Simulation summary

We ran PBEsol on Ga2Al2N3P [Cmm2] (remark: without LO-TO splitting) and found that its highest zone-center phonon frequency is 597 cm⁻¹.